{"compound": "HgICl2", "space_group": "P-1, triclinic", "method": "r²SCAN+rVV10", "a-axis hole effective mass [m0]": 0.035, "effective mass of holes at an angle of 20° to [01−1] [m0]": 17, "effective mass of holes at an angle of 10° to [011] [m0]": 22}
{"compound": "Rb2CaMnI6", "space_group": "R-3", "method": "r²SCAN+U+rVV10", "effective hole mass parallel to the ab plane [m0]": 4.2, "m*h,∥c [m0]": 1.6}
{"compound": "NaLi2PbF8", "space_group": "P2/m, monoclinic", "method": "r2SCAN", "effective mass of holes at 3° to the a-axis [m0]": 2.2, "m* of holes at 3° from the normal to (001) [m0]": 14, "effective hole mass parallel to b [m0]": 24}
{"compound": "Ca8Zn4Ge5Si3O28", "space_group": "P1, triclinic", "method": "r2SCAN", "effective mass of holes at an angle of 8° to [01−1] [m0]": 4.2, "effective mass of holes at an angle of 13° to [1−1−1] [m0]": 11, "effective mass of holes at 15° to the a-axis [m0]": 14}
{"compound": "GaPoBr", "space_group": "Pnnm, orthorhombic", "method": "r²SCAN+rVV10", "m*h,∥c [m0]": 0.17, "a-axis hole effective mass [m0]": 0.75, "effective hole mass parallel to b [m0]": 2.1}
{"compound": "K3Sc3NpTe8", "space_group": "R-3m, rhombohedral", "method": "r²SCAN+rVV10", "effective hole mass parallel to the ab plane [m0]": 0.44, "m*h,∥c [m0]": 7.8}
{"compound": "ScAlCO", "space_group": "R-3m, rhombohedral", "method": "r2SCAN", "effective hole mass parallel to the ab plane [m0]": 0.38, "m*h,∥c [m0]": 39}
{"compound": "NiCo3O8", "space_group": "Cmc2_1, orthorhombic", "method": "r²SCAN+U", "m*h,∥c [m0]": 3.3, "a-axis hole effective mass [m0]": 20}
{"compound": "NaTlMoCl6", "space_group": "P-31c", "method": "r²SCAN+U+rVV10", "effective hole mass parallel to the ab plane [m0]": 2.2, "m*h,∥c [m0]": 1.5}
{"compound": "KNaGa2Br8", "space_group": "R-3, rhombohedral", "method": "r²SCAN+rVV10", "effective hole mass parallel to the ab plane [m0]": 7.9, "m*h,∥c [m0]": 8.6}
{"compound": "CeMg4N4", "space_group": "C2/m", "method": "r2SCAN", "effective hole mass parallel to b [m0]": 1.1, "hole effective mass at 4° from the a* axis [m0]": 14, "hole effective mass at 4 degrees from the crystallographic c direction [m0]": 19}
{"compound": "Bi2FeTiO6", "space_group": "Pm, monoclinic", "method": "r²SCAN+U", "effective mass of holes at an angle of 6° to [101] [m0]": 16, "effective hole mass parallel to b [m0]": 20, "effective mass of holes at an angle of 12° to [10−1] [m0]": 32}
{"compound": "LaNb(PO4)2(SO4)", "space_group": "Cc, monoclinic", "method": "r2SCAN", "hole effective mass at 2 degrees from the crystallographic c direction [m0]": 1.9, "hole effective mass at 2° from the a* axis [m0]": 20, "effective hole mass parallel to b [m0]": 33}
{"compound": "NaBaLaH6", "space_group": "P3, trigonal", "method": "r2SCAN", "effective hole mass parallel to the ab plane [m0]": 27, "m*h,∥c [m0]": 0.78}
{"compound": "Eu2ZnO2BrCl", "space_group": "I4mm, tetragonal", "method": "r2SCAN", "effective hole mass parallel to the ab plane [m0]": 24}
{"compound": "KBiTe2O8", "space_group": "C2/c, monoclinic", "method": "r2SCAN", "effective mass of holes at 9° to the a-axis [m0]": 1.4, "effective hole mass parallel to b [m0]": 1.5, "m* of holes at 9° from the normal to (001) [m0]": 2.4}